{"formula": "CaF2-type NiSi₂", "case": "(110) in-plane biaxial strain of +2.25%", "xc": "GW (G₀W₀@PBEsol)", "DOS within ~0.2 eV of E_F [states/eV per atom]": 0.315, "average Fermi velocity [10⁵ m/s]": 4.867}
{"formula": "La₂Cu₂Ge₃", "sg": "Cmcm", "xc": "DFT (r2SCAN)", "magnetic moment per atom [μB/atom]": 0.00}
{"formula": "TaNbFe2Sb2", "sg": "Pm", "xc": "r²SCAN shifted to the HSE06 gap", "theoretical absorption onset relative to the band gap [eV]": 0.74, "energy at which direct absorption first reaches 10 per micrometre [eV]": 2.46, "α at 589 nm (direct transitions only) [per μm]": 1.2, "η_max of an ideal 0.5 μm thick solar cell (direct transitions only) [%]": 12.6}
{"formula": "CaCoC", "sg": "P1̄", "xc": "DFT (r2SCAN)", "Co 3d orbital occupancy per atom": 7.8, "E_F-referenced center of mass of the occupied Co 3d partial DOS [eV]": -2.67, "C 2p orbital occupancy per atom": 3.6, "E_F-referenced center of mass of the occupied C 2p partial DOS [eV]": -4.38}
{"formula": "MnPS₃", "sg": "R3̄", "xc": "PBEsol+U", "ion-clamped dielectric constant": 5.95, "ionic dielectric constant ε_ion": 3.38, "refractive index": 2.44, "birefringence": 0.593, "R (below E_g)": 0.175, "electronic dipole polarizability [Å³ per formula unit]": 15.7}
{"formula": "C12H8CdCl2N2", "sg": "C2/c", "xc": "r²SCAN+rVV10", "remark": "elastically unstable", "crystal density [g/cm3]": 2.07}
{"formula": "V3Mo2Rh", "sg": "P4/mmm", "xc": "rev-vdW-DF2", "DOS within ~0.2 eV of E_F [states/eV per atom]": 0.859}
{"formula": "SrAuGa₃", "sg": "I4mm", "xc": "DFT (r2SCAN)", "electric field gradient V_zz at Sr [×10²¹ V/m²]": 3.94, "asymmetry parameter η of the Sr EFG tensor": 0.00, "Sr NQCC (absolute value) [MHz]": 29.1, "maximum strontium nuclear quadrupole resonance (NQR) frequency [MHz]": 4.85}
{"formula": "NbNi₆Al", "sg": "P6̄m2", "xc": "DFT (r2SCAN)", "plasma frequency ω_p [eV]": 1.80, "rms band velocity at the Fermi level [×10⁵ m/s]": 2.19, "electrical resistivity times electron MFP [×10⁻¹⁶ Ω m²]": 41.7, "minimum plasma energy ħω_p [eV]": 1.73, "maximum plasma frequency [eV]": 1.92, "product of bulk resistivity and mean free path (ρ_0λ) along the optimal axis [×10⁻¹⁶ Ω m²]": 28.3}
{"formula": "YScRuRh", "sg": "F4̄3m", "xc": "DFT (r2SCAN)", "interband contribution to ε_2 at 3 eV": 9.1, "interband contribution to ε_2 at 5 eV": 10}
{"formula": "La₆Co₂Pt", "sg": "P3̄1m", "xc": "r²SCAN+rVV10", "rigidity modulus [GPa]": 7.0, "Young's modulus [GPa]": 18.9, "transverse contraction ratio": 0.36, "crystal density [g/cm3]": 6.57, "bulk modulus B [GPa]": 21.2, "universal elastic anisotropy index": 5.4}
{"formula": "Sr4NiRh2C5", "sg": "C2/m", "xc": "DFT (r2SCAN)", "rigidity modulus [GPa]": 29.0, "Young's modulus [GPa]": 76.9, "transverse contraction ratio": 0.33, "crystal density [g/cm3]": 5.03, "bulk modulus B [GPa]": 73.0, "universal elastic anisotropy index": 2.4}